Simulation summary

compound, symmetry, case, functional, remark, result
Pr₂NCl₃, No. 72, free carriers (electrons), r2SCAN + SOC, -, (S²σ/τ)_max at T = 300 K 15 ×10¹⁰ W/(m K² s); (S²σ/τ)_max at T = 600 K 33 ×10¹⁰ W/(m K² s); (S²σ/τ)_max at T = 900 K 43 ×10¹⁰ W/(m K² s)
Bi₄GeSe₇, No. 164, free carriers (electrons), r2SCAN + SOC, "The undoped crystal's own electrons and holes change the coefficient by 10 μV/K or more up to 10¹⁸ per cm³ at 300 K, up to 10¹⁹ at 600 K and up to 10¹⁹ at 900 K, and the second set's often at heavier doping and lower temperature too. Those values hang on the gap, and on giving electrons and holes the same relaxation time. r2SCAN usually makes a gap too narrow. HSE06 gives these bands a gap of 0.23 eV", maximum power factor per unit relaxation time (PF/τ) for Seebeck magnitudes ≥ 100 μV/K at 600 K 4.4 ×10¹⁰ W/(m K² s); maximum power factor per unit relaxation time (PF/τ) for Seebeck magnitudes ≥ 100 μV/K at 900 K 9.4 ×10¹⁰ W/(m K² s)
CaMgGe, Pnma, holes, r2SCAN + SOC, "The undoped crystal's own electrons and holes change the coefficient by 10 μV/K or more up to 10¹⁸ per cm³ at 300 K, up to 10¹⁹ at 600 K and up to 10²⁰ at 900 K, and the second set's often at heavier doping and lower temperature too. Those values, of which some even have their sign reversed, hang on the gap, and on giving electrons and holes the same relaxation time. r2SCAN usually makes a gap too narrow. HSE06 gives these bands a gap of 0.27 eV", (S²σ/τ)_max at T = 300 K 4.6 ×10¹⁰ W/(m K² s); (S²σ/τ)_max at T = 600 K 17 ×10¹⁰ W/(m K² s); (S²σ/τ)_max at T = 900 K 32 ×10¹⁰ W/(m K² s)
Lu3TaO7, C2221, electrons, HSE06 + SOC, -, (S²σ/τ)_max at T = 300 K 11 ×10¹⁰ W/(m K² s); (S²σ/τ)_max at T = 600 K 23 ×10¹⁰ W/(m K² s); (S²σ/τ)_max at T = 900 K 27 ×10¹⁰ W/(m K² s)
MgBiO₃, No. 14, free carriers (electrons), HSE06 + SOC, -, (S²σ/τ)_max at T = 300 K 12 ×10¹⁰ W/(m K² s); (S²σ/τ)_max at T = 600 K 33 ×10¹⁰ W/(m K² s); (S²σ/τ)_max at T = 900 K 51 ×10¹⁰ W/(m K² s)
InHg₂AgTe₄, No. 121, p-type carriers, r2SCAN + SOC, "The undoped crystal's own electrons and holes change the coefficient by 10 μV/K or more up to 10¹⁹ per cm³ at 300 K, up to 10¹⁹ at 600 K and up to 10²⁰ at 900 K, and the second set's often at heavier doping and lower temperature too. Those values, of which some even have their sign reversed, hang on the gap, and on giving electrons and holes the same relaxation time. r2SCAN usually makes a gap too narrow. HSE06 gives these bands a gap of 0.25 eV", (S²σ/τ)_max at T = 300 K 4.3 ×10¹⁰ W/(m K² s); (S²σ/τ)_max at T = 600 K 14 ×10¹⁰ W/(m K² s); (S²σ/τ)_max at T = 900 K 30 ×10¹⁰ W/(m K² s)
PdTa₂Se₆, No. 12, p-type carriers, HSE06 + SOC, -, (S²σ/τ)_max at T = 300 K 1.1 ×10¹⁰ W/(m K² s); (S²σ/τ)_max at T = 600 K 1.5 ×10¹⁰ W/(m K² s); (S²σ/τ)_max at T = 900 K 1.0 ×10¹⁰ W/(m K² s)
Ga₂MgSiN₄, No. 121, free carriers (electrons), HSE06 + SOC, -, (S²σ/τ)_max at T = 300 K 2.2 ×10¹⁰ W/(m K² s); (S²σ/τ)_max at T = 600 K 7.3 ×10¹⁰ W/(m K² s); (S²σ/τ)_max at T = 900 K 16 ×10¹⁰ W/(m K² s)
Ba2CdAs2, Cmc21, holes, r2SCAN + SOC, "The undoped crystal's own electrons and holes change the coefficient by 10 μV/K or more up to 10¹⁸ per cm³ at 900 K, and the second set's often at heavier doping and lower temperature too. Those values hang on the gap, and on giving electrons and holes the same relaxation time. r2SCAN usually makes a gap too narrow. HSE06 gives these bands a gap of 1.03 eV", maximum power factor per unit relaxation time (PF/τ) for Seebeck magnitudes ≥ 100 μV/K at 300 K 3.5 ×10¹⁰ W/(m K² s)
WMg₃O₆, No. 14, free carriers (electrons), HSE06 + SOC, -, (S²σ/τ)_max at T = 300 K 11 ×10¹⁰ W/(m K² s); (S²σ/τ)_max at T = 600 K 18 ×10¹⁰ W/(m K² s); (S²σ/τ)_max at T = 900 K 19 ×10¹⁰ W/(m K² s)
CuSiAsS, No. 160, p-type carriers, HSE06 + SOC, -, (S²σ/τ)_max at T = 300 K 9.8 ×10¹⁰ W/(m K² s); (S²σ/τ)_max at T = 600 K 25 ×10¹⁰ W/(m K² s); (S²σ/τ)_max at T = 900 K 42 ×10¹⁰ W/(m K² s)
ZnCd₂S₃, No. 44, p-type carriers, HSE06 + SOC, -, (S²σ/τ)_max at T = 300 K 15 ×10¹⁰ W/(m K² s); (S²σ/τ)_max at T = 600 K 44 ×10¹⁰ W/(m K² s); (S²σ/τ)_max at T = 900 K 76 ×10¹⁰ W/(m K² s)
PrAsO4, I41/a, holes, r2SCAN + SOC, "The holes are so heavy that they may hop rather than move in bands, which the calculation assumes", (S²σ/τ)_max at T = 300 K 19 ×10¹⁰ W/(m K² s); (S²σ/τ)_max at T = 600 K 27 ×10¹⁰ W/(m K² s); (S²σ/τ)_max at T = 900 K 30 ×10¹⁰ W/(m K² s)
TaCl₄, No. 12, p-type carriers, HSE06 + SOC, "The holes are so heavy that they may hop rather than move in bands, which the calculation assumes", (S²σ/τ)_max at T = 300 K 0.93 ×10¹⁰ W/(m K² s); (S²σ/τ)_max at T = 600 K 0.48 ×10¹⁰ W/(m K² s); (S²σ/τ)_max at T = 900 K 0.32 ×10¹⁰ W/(m K² s)
Li₂SeO₄·H₂O, No. 4, p-type carriers, HSE06 + SOC, "The holes are so heavy that they may hop rather than move in bands, which the calculation assumes", (S²σ/τ)_max at T = 300 K 6.0 ×10¹⁰ W/(m K² s); (S²σ/τ)_max at T = 600 K 5.3 ×10¹⁰ W/(m K² s); (S²σ/τ)_max at T = 900 K 5.6 ×10¹⁰ W/(m K² s)
wurtzite-stannite CdCu₂GeS₄, -, free carriers (electrons), HSE06 + SOC, -, maximum power factor per unit relaxation time (PF/τ) for Seebeck magnitudes ≥ 100 μV/K at 900 K 8.4 ×10¹⁰ W/(m K² s)
GeS₂O₈, No. 15, p-type carriers, HSE06 + SOC, "The holes are so heavy that they may hop rather than move in bands, which the calculation assumes", (S²σ/τ)_max at T = 300 K 7.8 ×10¹⁰ W/(m K² s); (S²σ/τ)_max at T = 600 K 9.3 ×10¹⁰ W/(m K² s); (S²σ/τ)_max at T = 900 K 9.6 ×10¹⁰ W/(m K² s)
Mg₃N₂, No. 167, free carriers (electrons), r2SCAN + SOC, -, (S²σ/τ)_max at T = 300 K 1.9 ×10¹⁰ W/(m K² s); (S²σ/τ)_max at T = 600 K 5.2 ×10¹⁰ W/(m K² s); (S²σ/τ)_max at T = 900 K 9.3 ×10¹⁰ W/(m K² s)
AlZn₂CuSe₄, No. 121, p-type carriers, r2SCAN + SOC, -, (S²σ/τ)_max at T = 300 K 14 ×10¹⁰ W/(m K² s); (S²σ/τ)_max at T = 600 K 38 ×10¹⁰ W/(m K² s); (S²σ/τ)_max at T = 900 K 51 ×10¹⁰ W/(m K² s)
CaSrSb, No. 139, p-type carriers, r2SCAN + SOC, "The undoped crystal's own electrons and holes change the coefficient by 10 μV/K or more up to 10¹⁸ per cm³ at 300 K, up to 10²⁰ at 600 K and up to 10²¹ at 900 K, and the second set's often at heavier doping and lower temperature too. Those values, of which some even have their sign reversed, hang on the gap, and on giving electrons and holes the same relaxation time. r2SCAN usually makes a gap too narrow", (S²σ/τ)_max at T = 300 K 12 ×10¹⁰ W/(m K² s); (S²σ/τ)_max at T = 600 K 16 ×10¹⁰ W/(m K² s)
BeCdSi2As4, I-4, holes, HSE06 + SOC, -, (S²σ/τ)_max at T = 300 K 11 ×10¹⁰ W/(m K² s); (S²σ/τ)_max at T = 600 K 40 ×10¹⁰ W/(m K² s); (S²σ/τ)_max at T = 900 K 73 ×10¹⁰ W/(m K² s)
Ac₂O₃, No. 164, free carriers (electrons), r2SCAN + SOC, -, (S²σ/τ)_max at T = 300 K 20 ×10¹⁰ W/(m K² s); (S²σ/τ)_max at T = 600 K 48 ×10¹⁰ W/(m K² s); (S²σ/τ)_max at T = 900 K 71 ×10¹⁰ W/(m K² s)
MgZnSnF6, P312, electrons, HSE06 + SOC, -, (S²σ/τ)_max at T = 300 K 8.9 ×10¹⁰ W/(m K² s); (S²σ/τ)_max at T = 600 K 25 ×10¹⁰ W/(m K² s); (S²σ/τ)_max at T = 900 K 40 ×10¹⁰ W/(m K² s)
LiBr·H2O, Cmcm, electrons, HSE06 + SOC, -, (S²σ/τ)_max at T = 300 K 2.6 ×10¹⁰ W/(m K² s); (S²σ/τ)_max at T = 600 K 7.2 ×10¹⁰ W/(m K² s); (S²σ/τ)_max at T = 900 K 13 ×10¹⁰ W/(m K² s)